According to r2SCAN, AuNi₄Zn₅ (P4/mmm, #123) has an energy above hull of 13 meV/atom, a cohesive energy of 3.18 eV/atom, a states at Fermi level of 0.32 per eV per atom, an unenhanced Sommerfeld coefficient of 7.5 mJ/(mol K²), a density of 10.14 g/cm³ and a formation energy with spin-orbit coupling of -0.240 eV/atom.
At the r2SCAN level, CoGa₂Rh₄Zn (P4/mmm, #123) shows an energy above hull of 18 meV/atom, a cohesive energy of 4.73 eV/atom, a states at Fermi level of 0.32 per eV per atom, an unenhanced Sommerfeld coefficient of 6.00 mJ/(mol K²) and a density of 10.57 g/cm³.
At the r2SCAN level, KBOC (K3B6O10Cl) (R3m, #160) shows an isochoric heat capacity (50 K) of 66 J/(mol K), an isochoric heat capacity (100 K) of 134 J/(mol K), an isochoric heat capacity (200 K) of 222 J/(mol K), an isochoric heat capacity (298 K) of 288 J/(mol K), an isochoric heat capacity (600 K) of 406 J/(mol K) and an isochoric heat capacity (1000 K) of 460 J/(mol K).
According to r2SCAN, Ag₁₁Ba₃ (Immm, #71) has an energy above hull of 21 meV/atom, a cohesive energy of 2.87 eV/atom, a states at Fermi level of 0.31 per eV per atom, an unenhanced Sommerfeld coefficient of 10.4 mJ/(mol K²) and a density of 7.80 g/cm³.